Simulation summary

| formula | space group | theory | remark | total magnetic moment [μB per formula unit] |
|---|---|---|---|---|
| CdHf(BO3)2 | R-3 | DFT (r2SCAN) | - | 0.00 |
| Sr2YRuO6 | P2_1/c | DFT (r2SCAN) | - | 0.00 |
| CaNi4O8 | R-3m | HSE03 | other calculations of this phase find no net moment | 2.00 |
| Na2MnTe2 | Ibam | r2SCAN+rVV10 | - | 0.00 |
| YCo2SiP | I4mm | WC | - | 1.01 |
| TeO2 | P-42_1c | hybrid DFT (HSE06) | - | 0.00 |
| Sr3Mo2O7 | Immm | r2SCAN+U | - | 0.00 |
| NaLi(BF4)2 | P-3m1 | DFT-PBE | - | 0.00 |
| Mg4Cd3ZnTe8 | P-4 | r2SCAN+rVV10 | - | 0.00 |
| BaLaO2 | P-3m1 | DFT (r2SCAN) | - | 0.00 |
| Mn4SiP3 | Pm | DFT (r2SCAN) | the magnetic order is undecided | 0.00 |
| LiAlSn2F12 | P-31c | DFT (r2SCAN) | - | 0.00 |
| HfP2O7 | P-1 | PBE0 | - | 0.00 |
| Cs3KZn2F9 | P-3m1 | DFT (r2SCAN) | - | 1.00 |
| NaGaI4 | I-4 | hybrid DFT (HSE06) | - | 0.00 |
| Hg8Zn3FeTe12 | P1 | r2SCANh | - | 0.00 |
| Pt2Ga2O7 | P2/m | DFT (r2SCAN) | - | 0.00 |
| WOI3 | P42/mnm | r2SCAN+U+rVV10 | - | 0.00 |
| CsRbNp2Cu2S6 | Amm2 | hybrid DFT (HSE06) | another spin order may be lower | 6.0 |
| HoPd2Si2 | I4/mmm | hybrid DFT (HSE06) | other calculations of this phase find no net moment | 4.05 |
| Hf6Co7Ga16 | Fm-3m | DFT (r2SCAN) | - | 4.21 |
| Sr2CuMn3P4 | P-4m2 | DFT-PBEsol | another spin order may be lower | 8.19 |
| La3MoO6 | R-3 | r2SCAN+U | the magnetic order is undecided | 0.00 |
| RbLiY2Se4 | R-3m | r2SCAN+rVV10 | - | 0.00 |